Computed values

When USc₂Li₃S₆ (C2/m) is calculated with r2SCAN, the minimum lithium–sulfur bond distance d_min is 2.57 Å, the minimum scandium–sulfur bond distance d_min is 2.61 Å and the minimum uranium–sulfur bond distance d_min is 2.75 Å. When AuCd-type PtMo (uniaxial strain ∥ [001]: -1%) is calculated with PET-MAD-S 1.6 (machine-learned potential), the volume is 15.0 Å³ per atom. When Ti₈C₄O₃ (C2/m) is calculated with r2SCAN, the bulk modulus is 223 GPa. When Mg substituting for Ga (Mg_Ga) in monoclinic AlGaO₃ (C2/m) is calculated with HSE06 (remark: further charges may be stable), the E_ZPL (electron capture, initial charge 0) is 4.36 eV, the Franck-Condon shift dFC for capture of an electron by a center of charge 0 is 1.38 eV, the mean phonon energy ħω for electron capture at q = 0 is 69 meV, the lower-bound estimate of the Huang–Rhys parameter S for electron trapping in charge state 0 is 20.1, the classical nonradiative multiphonon (NMP) barrier for electron capture in charge state 0 is 1.61 eV and the luminescence peak if a centre of charge 0 captures an electron radiatively is 2.98 eV. When CdI2 on PtS2 is calculated with r2SCAN+rVV10 with HSE06 band edges (remark: this method failed a lab check: barrier for holes), the valence-band edge of PtS₂ above that of CdI₂ is -0.184 eV. We ran r2SCAN on CuSr₂O₂F₂ (I4/mmm) and found that its minimum copper–oxygen bond distance d_min is 1.98 Å and its minimum strontium–fluorine bond distance d_min is 2.47 Å. We ran r2SCAN on RhSiTe (P2₁/c) and found that its energy separation ΔE to the next valence band is 0.00 eV. We ran r2SCAN + spin-orbit coupling on GaGeS (R-3m) (remark: The undoped crystal's own electrons and holes change the coefficient by 10 μV/K or more up to 10¹⁸ per cm³ at 600 K and up to 10¹⁹ at 900 K, and the second set's often at heavier doping and lower temperature too. Those values, of which some even have their sign reversed, hang on the gap, and on giving electrons and holes the same relaxation time. r2SCAN usually makes a gap too narrow. HSE06 gives these bands a gap of 0.67 eV) and found that its intrinsic S at 300 K is -88 μV/K, its intrinsic S at 600 K is -70 μV/K and its intrinsic S at 900 K is -54 μV/K. When the (110) facet of PtPu (Cmcm) (Pu-terminated, with Pt beneath) is calculated with r2SCAN, the atom-projected moment m of the Pu atoms closest to the surface is 5.05 μ_B. When RuPt2Ag (P4/mmm) is calculated with r2SCAN, the density of states within about 0.2 eV of the Fermi energy is 0.988 states/eV per atom, the ⟨vF⟩ is 3.736 10⁵ m/s, the ħω_p (directional average) is 6.141 eV, the basal-plane Drude plasma energy ħω_p is 6.654 eV, the Drude plasma frequency for light polarized along c is 4.957 eV and the product of resistivity and electron mean free path, averaged over directions is 6.766 10⁻¹⁶ Ω m². When TiN(001) bonded to ZrC(001) (rock salt type) is calculated with r2SCAN+rVV10, the work of separation W_sep is 1.41 J m⁻², the W_adh (upper limit 2 × metal surface energy) is 1.41 J m⁻², the contact angle θ is 102 deg and the interlayer distance at the interface is 2.50 Å. We ran r2SCAN on PuCuAcO₆ (C2) and found that its formation energy per atom is -2.40 eV atom⁻¹. We ran PBEsol on Ni₃RuY₄ (I4/mmm) and found that its density of states within about 0.4 eV of the Fermi energy is 0.607 states/eV per atom. We ran r2SCAN on Cr₈W (I4/mmm) and found that its average QTAIM atomic volume of W is 18.0 Å³ and its average QTAIM atomic volume of Cr is 12.6 Å³. When HfNiNa₂O₄ (P2/m) is calculated with r2SCAN+U, the formation energy per atom is -2.46 eV atom⁻¹. We ran r2SCAN on Ga₄ScCa₃ (P4/mmm) and found that its hyperbolic spectral bandwidth Δ(ħω) is 0.00 eV and its average interband ε₂ between 800 and 2500 nm is 28. We ran HISS on the (110) facet of PtFe₄ (I4/m) (9.2 Å thick film) (remark: doubtful: it includes the strain energy of another functional's geometry) and found that its surface energy is 1.81 J m⁻². We ran r2SCAN+rVV10 on Re(0001) bonded to Ti-terminated Ti₂AlC(0001) (211 MAX type) (remark: this method failed its lab check) and found that its work of separation W_sep is 5.16 J m⁻², its W_adh (upper limit 2 × metal surface energy) is 5.16 J m⁻² and its contact angle θ is 52 deg. When Nb₃VP₆O₂₄ (P1) is calculated with r2SCAN+U, the stiffness coefficient c45 is 0.2 GPa, the stiffness coefficient c46 is -1.4 GPa and the stiffness coefficient c56 is -7.9 GPa. When CaCoSi2O6 (C2/c) is calculated with r2SCAN+U and HSE06, the ion-clamped dielectric constant is 3.01, the ε_ion is 5.35, the refractive index is 1.73, the birefringence Δn is 0.033, the sub-bandgap reflectance is 0.072 and the electronic polarizability is 10.6 Å³ per formula unit. We ran r2SCAN+rVV10 and r2SCAN on aluminum antimonide and found that its frequency of the strongest IR mode is 317 1/cm, its intensity of the strongest IR band is 450 km/mol, its total infrared intensity is 450 km/mol and its highest polar LO phonon frequency is 337 1/cm. In experiments on it, the zone-centre LO phonon is 42.1 meV (single crystal, 300 K, p-type, infrared reflectivity). We ran r2SCAN+U on Mn₂Sr₂BaSi₄O₁₄ (C2) and found that its lattice vibrational free energy at 50 K is 81 meV per atom, its lattice vibrational free energy at 100 K is 80 meV per atom, its lattice vibrational free energy at 200 K is 71 meV per atom, its lattice vibrational free energy at 298 K is 57 meV per atom, its lattice vibrational free energy at 600 K is -22 meV per atom and its lattice vibrational free energy at 1000 K is -179 meV per atom. We ran r2SCAN+rVV10 on the (0001) facet of BiSbTe₃ (R3m) (Te-terminated, with Sb beneath and, on the other side, Te-terminated, with Bi beneath) and found that its mean surface excess energy per unit area is 0.16 J m⁻², its cleavage energy per unit area is 20.3 meV Å⁻² and its tensile surface stress averaged over both faces and all in-plane directions is 0.2 N/m. We ran r2SCAN+U on UCsBr₅ (C2/c) and found that its separation of the two highest valence bands in the VBM spin channel is 0.01 eV. We ran HSE06 on Ta2WGe2Si4 (C222) and found that its theoretical bandgap is 0.00 eV. When Os₂O₂BrCl₃ (C2) is calculated with r2SCAN+D3(BJ), the average bond length from Cl to its 2 closest atoms is 2.401 Å and the average bond length from Br to its 2 closest atoms is 2.514 Å. We ran r2SCAN+rVV10 and r2SCAN on Ga₂BaSe₄ (I422) and found that its stiffness coefficient c11 is 51.9 GPa, its stiffness coefficient c12 is 19.8 GPa, its stiffness coefficient c13 is 18.8 GPa, its stiffness coefficient c33 is 87.1 GPa, its stiffness coefficient c44 is 20.5 GPa and its stiffness coefficient c66 is 15.4 GPa. We ran r2SCAN+U shifted to the HSE06 gap on NiCu₂F₆ (C2/c) and found that its principal index of refraction at λ = 589 nm with vibration direction 10° from c is 1.52, its refractive index at 589 nm in a direction 30° from the a axis is 1.63 and its refractive index nb at 589 nm is 1.66. We ran r2SCAN on Au₂AgPtCa₄ (R3̄m) and found that its imaginary part of the interband dielectric function at 0.5 eV is 33, its imaginary part of the interband dielectric function at 0.75 eV is 8.6, its imaginary part of the interband dielectric function at 1 eV is 4.9, its imaginary part of the interband dielectric function at 1.25 eV is 7.1, its imaginary part of the interband dielectric function at 1.5 eV is 9.6 and its imaginary part of the interband dielectric function at 2 eV is 14. When SrGa2Se2S2 (Cccm) is calculated with r2SCAN+rVV10, the rms displacement u_rms of Sr along [100] at T = 298 K is 0.129 Å, the r.m.s. amplitude of vibration of strontium parallel to the b axis at 298 K is 0.101 Å, the 298 K rms displacement ⟨u_c²⟩^(1/2) of strontium atoms is 0.110 Å, the rms displacement u_rms of Ga along [100] at T = 298 K is 0.083 Å, the r.m.s. amplitude of vibration of gallium parallel to the b axis at 298 K is 0.111 Å and the 298 K rms displacement ⟨u_c²⟩^(1/2) of gallium atoms is 0.110 Å. We ran r2SCAN+rVV10 on SnPt₂Se₆ (C2/m) (for T = 600 K) and found that its phononic part of the thermal conductivity is 9.2 W/m·K, its lattice thermal conductivity κ_pure of isotopically pure material is 9.4 W/m·K, its lattice thermal conductivity at a grain size of 100 nm is 5.8 W/m·K, its phononic thermal diffusivity is 5.3 mm²/s, its volumetric heat capacity at constant volume is 1.74 MJ/(m³ K) and its heat-capacity-weighted relative anharmonic linewidth (% of phonon frequency) is 1.1. When AlInS₂ (C2/m) is calculated with HSE06, the theoretical bandgap is 0.00 eV.